sodium hexafluorogallate (Na₃GaF₆) (R3̄) by DFT (r2SCAN) → unit cell volume (hexagonal axes) 374.1 Å³, number of atoms in the cell 30
ordered Ga₀.₅Al₀.₅N (P3m1) by DFT (PBE) → unit cell volume (4 atoms) 45.05 Å³, volume per atom 11.26 Å³
GdSiO (C2/m) by DFT (r2SCAN) → unit cell volume 213.7 Å³, number of atoms in the cell 12, volume per atom 17.81 Å³
Ti₂MnO₆ (C2/m) by r²SCAN+U → unit cell volume 168.3 Å³, number of formula units Z 2
UAl₂O₆ (C2/m) by DFT (r2SCAN) → unit cell volume 192.4 Å³, number of formula units Z 2
V3W2Al (P4/mmm) by hybrid DFT (HSE06) → unit cell volume (6 atoms) 85.60 Å³, volume per atom 14.27 Å³
K₂TeBrCl₅ (I4mm) by PET-OMat-S (machine-learned potential) → unit cell volume (18 atoms) 593.4 Å³
ReO₂Cl₃ (P1̄) by r²SCAN+rVV10 → unit cell volume (12 atoms) 255.8 Å³
silver tetracyanoborate (AgBC₄N₄) (P4̄3m) by DFT (r2SCAN) → unit cell volume (Z = 1) 189.5 Å³, volume per atom 18.95 Å³
TiCa₂O₄ (I4/mmm) by M06-SX → unit cell volume (Z = 2) 174.7 Å³
Ga₂AlN₂As (I4̄m2) by DFT (PBE) → unit cell volume 175.0 Å³, number of formula units Z 2
beryllium arsenide (Be₃As₂) (Ia3̄) by DFT (r2SCAN) → unit cell volume 1190 Å³, number of formula units Z 16
Zn₂Pd₂MgBa (P3̄m1) by WC → unit cell volume (6 atoms) 125.5 Å³
ordered Sn₃As₃.₅P₀.₅ (C2) by r²SCAN+rVV10 → unit cell volume 1523 Å³, number of atoms in the cell 56
sodium tetrafluoroaurate(III) (NaAuF₄) (I4/mcm) by PET-MAD-S 1.6 (machine-learned potential) → unit cell volume (Z = 4) 329.1 Å³
VMn₃Ag₃Te₈ (R3̄m) by DFT (r2SCAN) → unit cell volume (hexagonal axes, Z = 3) 1155 Å³